With r²SCAN, we obtain for NbCo9Al2 in P4/mmm a distance to the convex hull of 89 meV atom⁻¹, a cohesive energy of 4.83 eV per atom, a N(E_F) of 0.61 per eV per atom, a bare electronic specific heat coefficient γ of 17.2 mJ/(mol K²) and a crystal density of 7.95 g/cm³.